First-principles data

Calculations on InGaAl₂N₄ (space group #8) with r²SCAN yield a lowest zone-center optical phonon frequency (negative if imaginary) of 127.6 cm⁻¹, a mean coefficient of linear thermal expansion at room temperature of 3.255 10⁻⁶/K, an average Grüneisen parameter at room temperature of 0.767, a CP(T = 300 K) of 135.84 J/(mol K) and a S_298.15 of 117.52 J/(mol K).